Calculated properties

r2SCAN gives rhombohedral Na2SiSeO6 (R3) (+0.75% (11-20) biaxial strain) a lowest q = 0 optical phonon frequency ν_opt (minus sign if imaginary) of 197.8 cm-1, an average ε∞ of 3.049 and a polarization-averaged long-wavelength refractive index of 1.746.

PET-MAD-S 1.6 (machine-learned potential) predicts that BeO (P42/mnm) (-2% uniaxial strain along [110]) has a lowest q = 0 optical phonon frequency ν_opt (minus sign if imaginary) of 175.0 cm-1.

MACE-MPA-0 (machine-learned potential) gives orthorhombic VSiC2 (Pmn2_1) a lowest q = 0 optical phonon frequency ν_opt (minus sign if imaginary) of 139.1 cm-1.

PBEsol gives orthorhombic SrCaPt2Ga (Imm2) (-1% (010) biaxial strain) a lowest q = 0 optical phonon frequency ν_opt (minus sign if imaginary) of 86.22 cm-1.

r2SCAN gives orthorhombic GdScO3 a lowest q = 0 optical phonon frequency ν_opt (minus sign if imaginary) of 83.80 cm-1.

rVV10 gives trigonal ZrSn2S3Se3 (P3m1) (-0.5% (0001) biaxial strain) a lowest q = 0 optical phonon frequency ν_opt (minus sign if imaginary) of 19.92 cm-1.

HSE06 predicts that rhombohedral ordered MoS1.75Te0.25 (R3m) (remark: doubtful: the run may have ended in a false, metastable or unconverged electronic or spin state) has a lowest q = 0 optical phonon frequency ν_opt (minus sign if imaginary) of -365.2 cm-1.

PBEsol predicts that tetragonal NaGaGeO4 (I-4) has a lowest q = 0 optical phonon frequency ν_opt (minus sign if imaginary) of 126.7 cm-1.

HSE06 gives rhombohedral CsNbO3 (R3m) a lowest q = 0 optical phonon frequency ν_opt (minus sign if imaginary) of 147.6 cm-1.

MACE-MPA-0 (machine-learned potential) gives monoclinic Na2YLaO4 (P2/m) a lowest q = 0 optical phonon frequency ν_opt (minus sign if imaginary) of 65.03 cm-1.

PBEsol predicts that tetragonal Ga7PAs6 (I-4m2) (lattice fixed to that of Ga7PSb6) has a lowest q = 0 optical phonon frequency ν_opt (minus sign if imaginary) of 41.84 cm-1.

PBEsol gives NbSiAs (P4/nmm) (on the lattice of NbSiSb) a lowest q = 0 optical phonon frequency ν_opt (minus sign if imaginary) of 88.90 cm-1.

PBEsol predicts that tetragonal Rb2SrCdAs2 (P-4m2) has a lowest q = 0 optical phonon frequency ν_opt (minus sign if imaginary) of 56.60 cm-1.

r2SCAN predicts that tetragonal Co2Ag (I4/mmm) (remark: doubtful: it relaxed to a cell whose proportions differ from the given one's by over 8%) has a lowest q = 0 optical phonon frequency ν_opt (minus sign if imaginary) of 127.3 cm-1.

rVV10 gives CoRh3O8 (R-3m) a lowest q = 0 optical phonon frequency ν_opt (minus sign if imaginary) of -117.5 cm-1.

r2SCAN predicts that YZrTi2P2 (I4mm) (on the lattice of ScZrTi2P2) has a lowest q = 0 optical phonon frequency ν_opt (minus sign if imaginary) of 160.2 cm-1.

PBEsol predicts that CaB2S4 (Cccm) has a lowest q = 0 optical phonon frequency ν_opt (minus sign if imaginary) of 89.99 cm-1, an average ε∞ of 5.584, a directionally averaged lattice thermal conductivity κL at 300 K of 8.349 W/(m·K), an isotropic average of the lattice thermal conductivity tensor at 300 K in the absence of isotopic disorder of 8.626 W/(m·K) and a polarization-averaged long-wavelength refractive index of 2.363.

SevenNet-0 (machine-learned potential) gives tetragonal Mn4CrSi3 (I4/mcm) a lowest q = 0 optical phonon frequency ν_opt (minus sign if imaginary) of 75.28 cm-1.

PET-MAD-S 1.6+D3(BJ) (machine-learned potential) gives rhombohedral RbIrS2 (R-3m) a lowest q = 0 optical phonon frequency ν_opt (minus sign if imaginary) of 82.02 cm-1.

PET-MAD-S 1.6 (machine-learned potential) gives triclinic Zn3CdAl2P2N8 (P1) a lowest q = 0 optical phonon frequency ν_opt (minus sign if imaginary) of 109.4 cm-1.

PBEsol predicts that tetragonal Fe2RuZn3 (P4/mmm) has a lowest q = 0 optical phonon frequency ν_opt (minus sign if imaginary) of 126.1 cm-1.

vdW-DF2 gives zinc-blende GaSb (F-43m) (+6.75% shear, axes [110] and [001]) a lowest q = 0 optical phonon frequency ν_opt (minus sign if imaginary) of 175.8 cm-1.

PBEsol predicts that triclinic CaCd2Al2Se6 (P1) (lattice fixed to that of CaMg2Al2Se6) has a lowest q = 0 optical phonon frequency ν_opt (minus sign if imaginary) of 38.92 cm-1, an average ε∞ of 6.070 and a polarization-averaged long-wavelength refractive index of 2.464.

r2SCAN predicts that Cd2HgZnSe3S (Pmm2) (-2.4% biaxial strain in the (001) plane) has a lowest q = 0 optical phonon frequency ν_opt (minus sign if imaginary) of 16.70 cm-1.

PBEsol predicts that InB2P2Sb (P3m1) has a lowest q = 0 optical phonon frequency ν_opt (minus sign if imaginary) of 58.07 cm-1.

PET-OMat-S (machine-learned potential) gives trigonal ScKTe2 (P-3m1) a lowest q = 0 optical phonon frequency ν_opt (minus sign if imaginary) of 83.02 cm-1, a directionally averaged lattice thermal conductivity κL at 300 K of 2.610 W/(m·K), a basal-plane (⊥ c) lattice thermal conductivity at T = 300 K of 3.046 W/(m·K), a c-axis component of the lattice thermal conductivity tensor at 300 K of 1.737 W/(m·K) and an isotropic average of the lattice thermal conductivity tensor at 300 K in the absence of isotopic disorder of 2.651 W/(m·K).

r2SCAN gives ZnSiAs2 (R3m) (at 6 GPa) a lowest q = 0 optical phonon frequency ν_opt (minus sign if imaginary) of 60.65 cm-1.

r2SCAN gives orthorhombic AlTeS (Cmcm) (external pressure of 4.5 GPa) a lowest q = 0 optical phonon frequency ν_opt (minus sign if imaginary) of -193.9 cm-1.

PBEsol predicts that orthorhombic ZnGaNO (Pmc2_1) has a lowest q = 0 optical phonon frequency ν_opt (minus sign if imaginary) of 105.7 cm-1, a directionally averaged lattice thermal conductivity κL at 300 K of 37.46 W/(m·K) and an isotropic average of the lattice thermal conductivity tensor at 300 K in the absence of isotopic disorder of 39.12 W/(m·K).

N12 predicts that cubic TiTa2Ru (F-43m) (external pressure of 9 GPa) has a lowest q = 0 optical phonon frequency ν_opt (minus sign if imaginary) of 178.7 cm-1.

PET-OMat-S (machine-learned potential) gives cubic TiV4W (F-43m) a lowest q = 0 optical phonon frequency ν_opt (minus sign if imaginary) of 159.3 cm-1.

r2SCAN gives full-Heusler LiPd2Si a lowest q = 0 optical phonon frequency ν_opt (minus sign if imaginary) of 140.8 cm-1.